Calculations on holes in Ag5PTe2S4 in Amm2 with HSE06 + spin-orbit coupling yield a maximum PF/τ at 300 K of 49 ×10¹⁰ W/(m K² s), a maximum PF/τ at 600 K of 68 ×10¹⁰ W/(m K² s) and a maximum PF/τ at 900 K of 67 ×10¹⁰ W/(m K² s).
Calculations on p-type carriers in tetragonal Zr₃SnO₈ in I4̄2m, no. 121 with r2SCAN + spin-orbit coupling yield a maximum PF/τ at 300 K of 32 ×10¹⁰ W/(m K² s), a maximum PF/τ at 600 K of 47 ×10¹⁰ W/(m K² s) and a maximum PF/τ at 900 K of 49 ×10¹⁰ W/(m K² s).
Calculations on p-type carriers in tetragonal AgCd₂GaSe₄ in I4̄2m, no. 121 with HSE06 + spin-orbit coupling yield a maximum PF/τ at 300 K of 7.6 ×10¹⁰ W/(m K² s), a maximum PF/τ at 600 K of 24 ×10¹⁰ W/(m K² s) and a maximum PF/τ at 900 K of 39 ×10¹⁰ W/(m K² s).
With HSE06 + spin-orbit coupling, we obtain for p-type carriers in tetragonal CdIn₂GeN₄ in I4̄2m, no. 121 a maximum PF/τ at 300 K of 38 ×10¹⁰ W/(m K² s), a maximum PF/τ at 600 K of 70 ×10¹⁰ W/(m K² s) and a maximum PF/τ at 900 K of 81 ×10¹⁰ W/(m K² s).
Calculations on conduction electrons in rhombohedral CaBi₂Se₄ in R3̄m, no. 166 with HSE06 + spin-orbit coupling yield a maximum PF/τ at 300 K of 2.0 ×10¹⁰ W/(m K² s).
With HSE06 + spin-orbit coupling, we obtain for conduction electrons in layered antiperovskite Li₇O₂Br₃ in I4/mmm, no. 139 a maximum PF/τ at 300 K of 8.7 ×10¹⁰ W/(m K² s), a maximum PF/τ at 600 K of 27 ×10¹⁰ W/(m K² s) and a maximum PF/τ at 900 K of 46 ×10¹⁰ W/(m K² s).
Calculations on conduction electrons in tetragonal ordered Cs₀.₅Li₀.₅Br in P4/nmm, no. 129 with HSE06 + spin-orbit coupling yield a maximum PF/τ at 300 K of 2.4 ×10¹⁰ W/(m K² s), a maximum PF/τ at 600 K of 6.8 ×10¹⁰ W/(m K² s) and a maximum PF/τ at 900 K of 13 ×10¹⁰ W/(m K² s).
With HSE06 + spin-orbit coupling, we obtain for p-type carriers in tetragonal Ba₅Bi₂O₂ in P4/mmm, no. 123 a maximum power factor per unit relaxation time (PF/τ) for Seebeck magnitudes ≥ 100 μV/K at 600 K of 8.0 ×10¹⁰ W/(m K² s).
Calculations on electrons in RbOH·H2O in Cmc21 with r2SCAN + spin-orbit coupling yield a maximum PF/τ at 300 K of 2.8 ×10¹⁰ W/(m K² s), a maximum PF/τ at 600 K of 7.8 ×10¹⁰ W/(m K² s) and a maximum PF/τ at 900 K of 14 ×10¹⁰ W/(m K² s).
With r2SCAN + spin-orbit coupling, we obtain for conduction electrons in tetragonal Cs₃ZnH₅ in I4/mcm, no. 140 a maximum PF/τ at 300 K of 11 ×10¹⁰ W/(m K² s), a maximum PF/τ at 600 K of 33 ×10¹⁰ W/(m K² s) and a maximum PF/τ at 900 K of 60 ×10¹⁰ W/(m K² s).
Calculations on conduction electrons in triclinic GaPO₃S in P1, no. 1 with r2SCAN + spin-orbit coupling yield a maximum PF/τ at 300 K of 2.9 ×10¹⁰ W/(m K² s), a maximum PF/τ at 600 K of 8.0 ×10¹⁰ W/(m K² s) and a maximum PF/τ at 900 K of 14 ×10¹⁰ W/(m K² s).
With HSE06 + spin-orbit coupling, we obtain for p-type carriers in rhombohedral silver orthotellurate in R3̄, no. 148 a maximum PF/τ at 300 K of 28 ×10¹⁰ W/(m K² s), a maximum PF/τ at 600 K of 39 ×10¹⁰ W/(m K² s) and a maximum PF/τ at 900 K of 42 ×10¹⁰ W/(m K² s).
Calculations on conduction electrons in orthorhombic Sr₂ScGaS₅ in Cmc2₁, no. 36 with HSE06 + spin-orbit coupling yield a maximum PF/τ at 300 K of 6.0 ×10¹⁰ W/(m K² s), a maximum PF/τ at 600 K of 18 ×10¹⁰ W/(m K² s) and a maximum PF/τ at 900 K of 28 ×10¹⁰ W/(m K² s).
Calculations on p-type carriers in rhombohedral platinum disulfide in R3̄m, no. 166 with HSE06 + spin-orbit coupling yield a maximum PF/τ at 300 K of 18 ×10¹⁰ W/(m K² s), a maximum PF/τ at 600 K of 31 ×10¹⁰ W/(m K² s) and a maximum PF/τ at 900 K of 43 ×10¹⁰ W/(m K² s).
Calculations on electrons in RbCd(CO3)F in P-6c2 with HSE06 + spin-orbit coupling yield a maximum PF/τ at 300 K of 3.1 ×10¹⁰ W/(m K² s), a maximum PF/τ at 600 K of 8.6 ×10¹⁰ W/(m K² s) and a maximum PF/τ at 900 K of 17 ×10¹⁰ W/(m K² s).
Calculations on electrons in SrIn2P2 in R-3m with r2SCAN + spin-orbit coupling (remark: The undoped crystal's own electrons and holes change the coefficient by 10 μV/K or more up to 10¹⁸ per cm³ at 900 K, and the second set's often at heavier doping and lower temperature too. Those values hang on the gap, and on giving electrons and holes the same relaxation time. r2SCAN usually makes a gap too narrow. HSE06 gives these bands a gap of 0.95 eV) yield a maximum PF/τ at 300 K of 30 ×10¹⁰ W/(m K² s), a maximum PF/τ at 600 K of 75 ×10¹⁰ W/(m K² s) and a maximum PF/τ at 900 K of 120 ×10¹⁰ W/(m K² s).